First-principles data

crystal; method; electron self-trapping energy [eV]; depth of the self-trapped electron's level [eV]; depth of the level of an electron self-trapped on Bi [eV]
eulytine (Bi4Si3O12); r²SCAN; 0.84; 2.70; 2.70